Calculations on Ti3Sn (Pm-3m) with a learned potential, quasi-harmonic to first order, at constant pressure, without any electrons' part, on a structure that the potential relaxed and DFT didn't yield a heat capacity at constant pressure at 300 K by a learned potential of 95.2 J/(mol K).

With r2SCAN, we obtain for intermetallic V₁₂PdSn₃ (#47) an energy above the ground-state hull of 33 meV/atom, a cohesive energy of the solid of 4.49 eV per atom, a N(E_F) of 0.99 per eV per atom, a γ_band of 37.3 mJ/(mol K²), a density of 7.36 g/cc and an energy of formation including the spin-orbit interaction of -0.121 eV per atom.

With r2SCAN+rVV10, we obtain for NH₄In(C₂O₄)₂·2H₂O (#180) a constant-volume heat capacity at 50 K of 62 J/(mol K), a constant-volume heat capacity at 100 K of 142 J/(mol K), a constant-volume heat capacity at 200 K of 242 J/(mol K), a constant-volume heat capacity at 298 K of 305 J/(mol K), a constant-volume heat capacity at 600 K of 415 J/(mol K) and a constant-volume heat capacity at 1000 K of 487 J/(mol K).

With r2SCAN, we obtain for NdVO4 (I41/amd) a constant-volume heat capacity at 50 K of 19.2 J/(mol K), a constant-volume heat capacity at 100 K of 52.2 J/(mol K), a constant-volume heat capacity at 200 K of 91.8 J/(mol K), a constant-volume heat capacity at 298 K of 111.6 J/(mol K), a constant-volume heat capacity at 600 K of 136.2 J/(mol K) and a constant-volume heat capacity at 1000 K of 144.6 J/(mol K).

With PET-MAD, harmonic, at constant volume, on a structure that the potential relaxed and DFT didn't, we obtain for yttrium copper germanide (YCu₃Ge₂) (#129) a harmonic phonon heat capacity at 298 K calculated with a machine-learned potential of 141.6 J/(mol K).

Calculations on KLaP₂S₆ (#14) with r2SCAN yield a vib. entropy (50 K) of 34 J/(mol K), a vib. entropy (100 K) of 100 J/(mol K), a vib. entropy (200 K) of 212 J/(mol K), a vib. entropy (298 K) of 293 J/(mol K), a vib. entropy (600 K) of 453 J/(mol K) and a vib. entropy (1000 K) of 577 J/(mol K).

With r2SCAN, we obtain for MgCd (Pmma) an energy above the ground-state hull of 0.0 meV/atom, a cohesive energy of the solid of 1.50 eV per atom, a N(E_F) of 0.27 per eV per atom, a γ_band of 1.26 mJ/(mol K²) and a density of 5.44 g/cc.

With r2SCAN, we obtain for intermetallic Hf₄Rh₅Ir (#12) an energy above the ground-state hull of 12 meV/atom, a cohesive energy of the solid of 6.93 eV per atom, a N(E_F) of 0.36 per eV per atom, a γ_band of 8.4 mJ/(mol K²), a density of 14.4 g/cc and an energy of formation including the spin-orbit interaction of -0.958 eV per atom.

Calculations on intermetallic CoAuSn (#139) with PBEsol+DMFT yield an electronic specific-heat coefficient γ of 9.216 mJ/(mol K²).

With r2SCAN, we obtain for K₂CaSi₂O₅(CO₃) (#182) a constant-volume heat capacity at 50 K of 48 J/(mol K), a constant-volume heat capacity at 100 K of 119 J/(mol K), a constant-volume heat capacity at 200 K of 195 J/(mol K), a constant-volume heat capacity at 298 K of 237 J/(mol K), a constant-volume heat capacity at 600 K of 301 J/(mol K) and a constant-volume heat capacity at 1000 K of 329 J/(mol K).

With r2SCAN, we obtain for La₂CS (#166) an energy above the ground-state hull of 70 meV/atom, a cohesive energy of the solid of 5.92 eV per atom, a N(E_F) of 0.07 per eV per atom, a γ_band of 0.68 mJ/(mol K²) and a density of 5.65 g/cc.

With PBEsol+DMFT, we obtain for TaNb2WC4 (R-3m) (R-3m order with 40% unlike pairs) an electronic specific-heat coefficient γ of 6.144 mJ/(mol K²).

With PBEsol+DMFT, we obtain for the (110) facet of magnesium cobalt arsenide (MgCoAs) (#62) (6.7 Å thick layer) an electronic specific-heat coefficient γ of 13.398 mJ/(mol K²).

Calculations on scandium manganese germanide (ScMnGe₂) (#71) with r2SCAN yield an energy above the ground-state hull of 7 meV/atom, a cohesive energy of the solid of 4.30 eV per atom, a N(E_F) of 0.47 per eV per atom, a γ_band of 4.44 mJ/(mol K²) and a density of 6.00 g/cc.

With r2SCAN+rVV10, we obtain for amorphous Si50P30K20 oxide (remark: a learned potential made the glass) a phonon entropy S_ph (T = 300 K) of 2.03 k_B per atom and a zero-point energy per atom of 98.1 meV/atom.

Calculations on intermetallic MnNi₂ (#141) with r2SCAN, harmonic yield a vibrational contribution to the entropy at 298 K using the r²SCAN functional of 81.9 J/(mol K), a highest optical phonon frequency at the Gamma point calculated with r2SCAN without LO/TO splitting of 301 cm⁻¹, a most negative vibrational frequency with the r2SCAN meta-GGA (0 if all frequencies are real) of 0 cm⁻¹, a lowest zone-center optical phonon frequency from r2SCAN (imaginary modes shown as negative) of 100 cm⁻¹, an average phonon frequency (r2SCAN) of 206 cm⁻¹ and a r2SCAN ZPE of 38.3 meV/atom.

With r2SCAN, we obtain for intermetallic Sr₂Au₄GaAl₃ (#115) an energy above the ground-state hull of 14 meV/atom, a cohesive energy of the solid of 3.77 eV per atom, a N(E_F) of 0.44 per eV per atom, a γ_band of 10.4 mJ/(mol K²), a density of 8.70 g/cc and an energy of formation including the spin-orbit interaction of -0.701 eV per atom.

With r2SCAN, we obtain for intermetallic RhZnGa₂ (#63) an energy above the ground-state hull of 53 meV/atom, a cohesive energy of the solid of 3.54 eV per atom, a N(E_F) of 0.42 per eV per atom, a γ_band of 4.00 mJ/(mol K²) and a density of 8.53 g/cc.

Calculations on Yb2InGe2 (P4/mbm) with r2SCAN yield an energy above the ground-state hull of 0.0 meV/atom, a cohesive energy of the solid of 3.56 eV per atom, a N(E_F) of 0.88 per eV per atom, a γ_band of 10.35 mJ/(mol K²), a density of 8.90 g/cc and an energy of formation including the spin-orbit interaction of -0.735 eV per atom.

With PET-OMAD-S (machine-learned potential), we obtain for ZrSiS (zirconium silicon sulfide) (#129) a direction-averaged CLTE at 300 K of 7.287 ppm/°C, a Grüneisen coefficient at a temperature of 300 K of 1.293, a heat capacity C_p at 300 K of 66.48 J/(mol K) and a S(298.15 K) of 70.23 J/(mol K).

With r2SCAN, we obtain for Sc₆SbSe₅ (#12) an energy above the ground-state hull of 41 meV/atom, a cohesive energy of the solid of 4.96 eV per atom, a N(E_F) of 0.55 per eV per atom, a γ_band of 15.6 mJ/(mol K²), a density of 5.13 g/cc and an energy of formation including the spin-orbit interaction of -1.679 eV per atom.

Calculations on Pb (P63/mmc) (spin-orbit: if heavy) with Eliashberg theory (on r2SCAN's linear response, with PBEsol's spin-orbit correction) yield a superconducting transition temperature from isotropic Eliashberg theory of 9.3 K, a superconducting transition temperature from anisotropic Eliashberg theory in r2SCAN, including any correction for spin-orbit coupling of 9.5 K, a λ_ep of 3.02, a r2SCAN logarithmically averaged phonon energy ħω_log, with the spin-orbit coupling correction if any of 3.7 meV, a linear specific heat coefficient γ_el (r2SCAN, incl. any SOC correction) of 5.36 mJ/(mol K²) and a r2SCAN London penetration depth λ_L in the clean limit, including any SOC correction of 52 nm. In experiments on Pb (Fm-3m), the Sommerfeld coefficient is 2.93 mJ/(mol K²) (low-temperature linear term, rough value). In experiments on Pb (fcc, Fm-3m), the superconducting temperature is 7.19 K (bulk metal). In experiments on Pb (phase not stated), the electron–phonon coupling constant is 1.55 (recommended thermodynamic lambda).

Calculations on TiVS₃Se (#6) with PBEsol+DMFT yield an electronic specific-heat coefficient γ of 16.650 mJ/(mol K²).

Calculations on intermetallic Ta₃RhBe₈ (#156) with r2SCAN yield an energy above the ground-state hull of 0.0 meV/atom, a cohesive energy of the solid of 5.33 eV per atom, a N(E_F) of 0.34 per eV per atom, a γ_band of 9.7 mJ/(mol K²), a density of 9.12 g/cc and an energy of formation including the spin-orbit interaction of -0.356 eV per atom.